* RbBeAs (space group C2/m, No. 12): r²SCAN+rVV10 density 3.61 g/cc, atomization energy per atom 3.15 eV atom⁻¹
* CuNi3O6 (space group R3): DFT-r2SCAN density 6.18 g/cc, energy above the convex hull of competing phases 15 meV/atom, atomization energy per atom 4.45 eV atom⁻¹, DOS at the Fermi level 0.22 per eV per atom
* Ba(N$_{3}$)Cl (space group P2$_{1}$/m, No. 11): r²SCAN+rVV10 density 3.76 g/cc, energy above the convex hull of competing phases 6 meV/atom, atomization energy per atom 4.73 eV atom⁻¹
* zinc blende AlP (space group F$\bar{4}$3m, No. 216): DFT-r2SCAN density 2.34 g/cc, energy above the convex hull of competing phases -587 meV/atom, atomization energy per atom 4.23 eV atom⁻¹; vs experiment: density = 2.4 g/cm³ (cubic, 300 K), cohesive energy = 4.26 eV per atom (bulk 3D crystal)
* Mg3N (space group P63/mmc): DFT-PBE density 2.06 g/cc, energy above the convex hull of competing phases 90 meV/atom, atomization energy per atom 2.81 eV atom⁻¹, DOS at the Fermi level 0.28 per eV per atom
* TiMnFe (space group Cmcm, No. 63): DFT-r2SCAN density 6.53 g/cc, atomization energy per atom 4.32 eV atom⁻¹, DOS at the Fermi level 0.58 per eV per atom
* PtCuB (space group Fdd2, No. 43): DFT-r2SCAN density 12.32 g/cc, atomization energy per atom 5.32 eV atom⁻¹, DOS at the Fermi level 0.287 per eV per atom
* elpasolite K$_{2}$LiAlH$_{6}$: DFT-r2SCAN density 1.67 g/cc, energy above the convex hull of competing phases 7 meV/atom, atomization energy per atom 2.45 eV atom⁻¹; vs experiment: K2LiAlH6 (R-3m): density = 1.571 g/cm³
* FeRhIr (space group Amm2, No. 38): DFT-r2SCAN density 14.40 g/cc, energy above the convex hull of competing phases 64 meV/atom, atomization energy per atom 5.84 eV atom⁻¹, DOS at the Fermi level 0.77 per eV per atom
* HfCo$_{3}$B$_{2}$ (space group P6/mmm, No. 191), spin-paired calculation: DFT-PBE density 10.17 g/cc, atomization energy per atom 6.24 eV atom⁻¹, DOS at the Fermi level 0.43 per eV per atom
* NiTaO4 (space group P2/c): r²SCAN+U density 8.10 g/cc, energy above the convex hull of competing phases 97 meV/atom
* BaCu$_{3}$AsS (space group P3m1, No. 156): DFT-r2SCAN density 5.08 g/cc, energy above the convex hull of competing phases 150 meV/atom, atomization energy per atom 3.92 eV atom⁻¹
* Sc$_{6}$Rh$_{30}$Ge$_{19}$ (space group P$\bar{3}$, No. 147): DFT-r2SCAN density 9.33 g/cc, energy above the convex hull of competing phases 13 meV/atom, atomization energy per atom 5.47 eV atom⁻¹, DOS at the Fermi level 0.34 per eV per atom
* BaAg2 (space group P6/mmm): DFT-r2SCAN density 6.57 g/cc, atomization energy per atom 2.88 eV atom⁻¹, DOS at the Fermi level 0.34 per eV per atom
* breathing pyrochlore CuGaCr$_{4}$S$_{8}$: DFT-r2SCAN density 4.04 g/cc, energy above the convex hull of competing phases -46 meV/atom, atomization energy per atom 4.16 eV atom⁻¹
* orthorhombic GdInO$_{3}$: DFT-r2SCAN density 8.05 g/cc, energy above the convex hull of competing phases 26 meV/atom, atomization energy per atom 5.75 eV atom⁻¹
* Zr2RhCu (space group Fm-3m): DFT-r2SCAN density 8.26 g/cc, atomization energy per atom 5.63 eV atom⁻¹, DOS at the Fermi level 0.87 per eV per atom
* CsBa$_{2}$SnS$_{4}$Cl (space group I4/mcm, No. 140): r²SCAN+rVV10 density 4.25 g/cc, energy above the convex hull of competing phases -16 meV/atom, atomization energy per atom 4.34 eV atom⁻¹; vs experiment: CsBa2SnS4Cl (α, monoclinic): density = 4.182 g/cm³ (calculated from X-ray cell)
* MnNiAs (space group Pnma): DFT-r2SCAN density 7.53 g/cc, atomization energy per atom 3.98 eV atom⁻¹, DOS at the Fermi level 0.243 per eV per atom
* ordered K$_{0.5}$Na$_{0.5}$PdS$_{2}$ (space group C2/m, No. 12): r²SCAN+rVV10 density 4.04 g/cc, atomization energy per atom 3.67 eV atom⁻¹
* Sr$_{3}$MoO$_{6}$ (space group P2$_{1}$/c, No. 14): DFT-r2SCAN density 5.14 g/cc, atomization energy per atom 5.67 eV atom⁻¹
* Pd$_{8}$Ag$_{2}$As (space group P4/mmm, No. 123): DFT-r2SCAN density 10.94 g/cc, energy above the convex hull of competing phases 11 meV/atom, atomization energy per atom 3.93 eV atom⁻¹, DOS at the Fermi level 0.78 per eV per atom
* UB2C (space group R-3m): DFT-PBE density 10.25 g/cc, energy above the convex hull of competing phases 55 meV/atom, atomization energy per atom 7.04 eV atom⁻¹, DOS at the Fermi level 0.63 per eV per atom
* TlLa5S8 (space group I-4): DFT-r2SCAN density 5.56 g/cc, energy above the convex hull of competing phases 10 meV/atom, atomization energy per atom 5.53 eV atom⁻¹; vs experiment: TlLa5S8 (Th3P4 type, I-43d): density = 5.63 g/cm³ (X-ray density)
* NaBC$_{5}$ (space group Imm2, No. 44): DFT-r2SCAN density 2.04 g/cc, energy above the convex hull of competing phases -65 meV/atom, atomization energy per atom 6.59 eV atom⁻¹, DOS at the Fermi level 0.00 per eV per atom
* Nb$_{5}$Se$_{2}$S$_{2}$ (space group C2/m, No. 12): DFT-r2SCAN density 7.03 g/cc, energy above the convex hull of competing phases 8 meV/atom, atomization energy per atom 5.71 eV atom⁻¹, DOS at the Fermi level 0.52 per eV per atom
* LiSc$_{2}$Be$_{8}$P$_{8}$ (space group C2/m, No. 12): DFT-r2SCAN density 2.47 g/cc, energy above the convex hull of competing phases 24 meV/atom, atomization energy per atom 4.20 eV atom⁻¹, DOS at the Fermi level 0.15 per eV per atom
* NbO(PO4) (space group P4/n): DFT-r2SCAN density 4.00 g/cc, atomization energy per atom 6.12 eV atom⁻¹
* ThCr2Si2-type LaCo2Si2 (space group I4/mmm): DFT-r2SCAN density 6.48 g/cc, atomization energy per atom 5.19 eV atom⁻¹
* GaCrO$_{3}$ (space group R3c, No. 161): r²SCAN+U density 5.79 g/cc, energy above the convex hull of competing phases 17 meV/atom
* CuNbO$_{3}$ (space group C2/m, No. 12): DFT-r2SCAN density 4.93 g/cc, energy above the convex hull of competing phases 30 meV/atom, atomization energy per atom 5.91 eV atom⁻¹
* Tl2Cd3Te4 (space group P42/nnm): r²SCAN+rVV10 density 7.02 g/cc, energy above the convex hull of competing phases 71 meV/atom, atomization energy per atom 2.46 eV atom⁻¹